{"formula": "CdZn7Se8", "sg": "F-43m", "case": "Se on Cd's site, in the growth that favours it most", "xc": "r2SCAN with HSE06 band edges", "remark": "further charges may be stable", "defect formation energy at mid-gap [eV]": 1.60}